Calculated properties

[DFT-PBEsol] barium zincate [P3121, no. 152]: volume of the unit cell (Z = 3) = 197.4 Å³, volume per atom = 16.45 Å³
[DFT (r2SCAN)] PtMnGe [P42/mmc, no. 131]: volume of the unit cell (Z = 2) = 106.9 Å³, volume per atom = 17.82 Å³
[DFT-PBEsol] Al2Ba3 [P-3m1, no. 164]: volume of the unit cell (Z = 1) = 197.3 Å³, volume per atom = 39.47 Å³
[WC] SnZn2Mg2GeO8 [C2/m, no. 12]: volume of the unit cell = 311.1 Å³, number of formula units Z = 2
[DFT (LDA)] C4H2N4S4 [C2/c, no. 15]: volume of the unit cell = 731.1 Å³, number of formula units Z = 4
[PET-OMAD-S (machine-learned potential)] In2GaAs2Sb [P3m1]: volume of the unit cell (Z = 1) = 170.5 Å³
[PBE+D3(BJ)] Sn3S5Se [R3, no. 146]: volume of the unit cell (hexagonal axes, Z = 3) = 622.5 Å³, volume per atom = 23.06 Å³
[DFT (LDA)] silver tetracyanoborate [P-43m, no. 215]: volume of the unit cell (10 atoms) = 179.3 Å³
[DFT-PBEsol] CoIrGeSi [P21, no. 4]: volume of the unit cell (Z = 2) = 101.5 Å³
[DFT-PBEsol] InSbAlAs3 [Imm2, no. 44]: volume of the unit cell = 336.1 Å³, number of formula units Z = 2, volume per atom = 28.01 Å³
[MACE-MPA-0+D3(BJ) (machine-learned potential)] C8H8OS2 [P-1] (remark: doubtful: it relaxed to a cell whose proportions differ from the given one's by over 8%): volume of the unit cell = 422.2 Å³, number of atoms in the cell = 38
[hybrid DFT (HSE06)] Ta3Al5La2Sr6O24 [R-3m, no. 166]: volume of the unit cell (hexagonal axes) = 1385 Å³, number of atoms in the cell = 120, volume per atom = 11.54 Å³